crystalline Zn on amorphous Al2O3 with 2 O/nm² between them | r2SCAN meta-GGA (remark: a learned potential made the glass) | work function of the separated electrode: 4.770 eV | work of separation with slabs frozen at the interface geometry: 1.977 J m⁻²
Nb3As2 (P4/m) | r2SCAN meta-GGA | density of states at the Fermi energy: 0.55 per eV per atom
gamma-AgI(211) surface | r2SCAN+rVV10 | surface energy per unit area: 0.23 J m⁻²
CaNi5Cu7 (Imm2) | r2SCAN meta-GGA | volume dependence of the magnetic moment, ∂ln m/∂ln V: 9.96 | bulk modulus: 145 GPa
C8H5BrCl3N3 (P21/m) | r2SCAN+rVV10 | VB1–VB2 splitting: 0.00 eV
Nd4MgRu (F-43m) | r2SCAN meta-GGA | ε″ (interband, 0.5 eV): 90 | ε″ (interband, 0.75 eV): 62 | ε″ (interband, 1 eV): 51 | ε″ (interband, 1.25 eV): 36 | ε″ (interband, 1.5 eV): 26 | ε″ (interband, 2 eV): 22
Ti6Rh7Al16 (Fm-3m) | MS1 | electronic density of states near the Fermi level (within about 0.4 eV): 0.543 states/eV per atom
Ba2CrZrO6 (I4/mmm) | r2SCAN+U | AFM ordering temperature (TN): 40 K | molecular-field ordering temperature: 54 K | Curie–Weiss temperature: -57 K | energy span of the magnon dispersion: 16 meV | maximum magnon velocity: 8.4 km/s | velocity of the slowest spin waves: 5.9 km/s
pretulite (ScPO4), interstitial oxygen | r2SCAN with HSE06 band edges (remark: further charges may be stable) | trap level Et − Ev (2+/+): 0.18 eV | trap depth Ec − Et (2+/+): 6.52 eV | trap level Et − Ev (+/0): 1.14 eV | donor ionization energy (+/0): 5.56 eV | trap level Et − Ev (0/2−): 3.48 eV | trap depth Ec − Et (0/2−): 3.21 eV
Ge3As2P (C2/m) | HSE06 hybrid DFT | calculated VBM–CBM gap: 1.29 eV
Fe2AlGe (Pm-3m) | r2SCAN meta-GGA | lightness (L*): 76 | colour parameter a*: 2 | b* value: 7 | chroma in the CIE L*a*b* colour space: 7
BaSr2Ca2F10 (I4/mmm) | r2SCAN meta-GGA | Ba 5p orbital occupancy per atom: 5.9 | normalized first moment of the occupied Ba 5p projected density of states about the VBM: -8.12 eV | F 2p orbital occupancy per atom: 5.8 | normalized first moment of the occupied F 2p projected density of states about the VBM: -0.95 eV
Zr3Pd4As4 (Pm) | r2SCAN meta-GGA | first-neighbor distance r(Pd–As): 2.47 Å | first-neighbor distance r(Zr–As): 2.65 Å
Ba3Au2Ga2 (Immm) | r2SCAN meta-GGA | bare plasma frequency ωpl: 2.94 eV | RMS Fermi velocity: 4.40 ×10⁵ m/s | electrical resistivity times electron MFP: 27.0 ×10⁻¹⁶ Ω m² | smallest intraband plasma frequency: 2.52 eV | maximum Drude plasma frequency: 3.61 eV | product of bulk resistivity and mean free path (ρ0λ) along the optimal axis: 19.4 ×10⁻¹⁶ Ω m²
HgBe2Br6 (C2/c) | r2SCAN+rVV10 | distance to the convex hull: 22 meV/atom | atomisation energy per atom: 2.85 eV/atom | ρ_calc: 4.76 g/cm3 | ΔHf (incl. SOC): -0.913 eV/atom
CsCa2Br5 (Immm) | HSE06 hybrid DFT | calculated VBM–CBM gap: 5.21 eV